Simulation summary

We ran HSE06 on TiZrPb2O6 (I4mm, #107) and found that its calculated minimum direct energy gap is 3.95 eV, its ρ_calc is 7.93 g/cc and its E_hull (compound itself excluded from the hull) is 41 meV atom⁻¹.
When Tl2BiInS4 (Imma) is calculated with r²SCAN, the calculated minimum direct energy gap is 0.19 eV.
We ran HSE06 on LiSCN (R3m, #160) and found that its calculated minimum direct energy gap is 5.40 eV, its ρ_calc is 1.65 g/cc and its E_hull (compound itself excluded from the hull) is 253 meV atom⁻¹.
When elpasolite AlKCs2F6 is calculated with HSE06, the calculated minimum direct energy gap is 8.99 eV, the ρ_calc is 4.14 g/cc and the E_hull (compound itself excluded from the hull) is -32 meV atom⁻¹.